## ThPdGa5 [P4/mmm]
r²SCAN results
magnetic moment: 0.00 μB per formula unit

## KMnCr2S5 [C2/m]
r²SCAN results
magnetic moment: 0.00 μB per formula unit

## EuGaAl2As [P3m1]
GGA-PBEsol results
remark: another spin order may be lower
magnetic moment: 6.88 μB per formula unit

## VReIr [Pnma]
r²SCAN results
magnetic moment: 0.00 μB per formula unit

## BC2N [Amm2]
r²SCAN+rVV10 results
magnetic moment: 0.00 μB per formula unit

## KFe2SbO5 [C2/c]
r²SCAN+U results
magnetic moment: 0.00 μB per formula unit

## Sr2OsRhO6 [R-3]
r²SCAN results
remark: another spin order may be lower
magnetic moment: 2.99 μB per formula unit

## Co5O8 [Imm2]
r²SCAN+U results
magnetic moment: 0.00 μB per formula unit

## LaSbAs2 [Cm]
r²SCAN+rVV10 results
magnetic moment: 0.00 μB per formula unit

## CsCuGeSe3 [Fddd]
HSE06 results
magnetic moment: 0.00 μB per formula unit

## Sr3Co2O6 [I4/mmm]
GGA-PBEsol results
remark: another spin order may be lower
magnetic moment: 4.96 μB per formula unit

## PdNiF6 [R-3]
LDA+U results
magnetic moment: 2.0 μB per formula unit

## alpha-uranic oxide [P-3m1]
r²SCAN+D4 results
magnetic moment: 0.00 μB per formula unit

## dicobalt germanide [I4/mmm]
r²SCAN results
magnetic moment: 2.97 μB per formula unit

## YCu2 [P6/mmm]
r²SCAN results
magnetic moment: 0.00 μB per formula unit

## Hf3GeN [Cmcm]
r²SCAN+rVV10 results
magnetic moment: 0.00 μB per formula unit

## PdPtCuZn [F-43m]
r²SCAN results
magnetic moment: 0.00 μB per formula unit

## Rb2SiAs2 [Ibam]
HSEsol results
magnetic moment: 0.00 μB per formula unit

## Li8TiP4 [P42mc]
r²SCAN results
magnetic moment: 0.00 μB per formula unit

## BiMo2O7 [P21]
r²SCAN+rVV10 results
magnetic moment: 0.00 μB per formula unit

## Co2B6O9ClF2(NO3) [P3]
r²SCAN+U+rVV10 results
remark: the magnetic order is undecided
magnetic moment: 6.0 μB per formula unit

## Ho2Te4O11 [C2/c]
r²SCAN results
remark: 4f moments left out
magnetic moment: 0.00 μB per formula unit

## Y3FePd2Al3 [P-62m]
r²SCAN results
magnetic moment: 0.00 μB per formula unit

## dichromium pentoxide [Pmmn]
r²SCAN+rVV10 results
magnetic moment: 0.00 μB per formula unit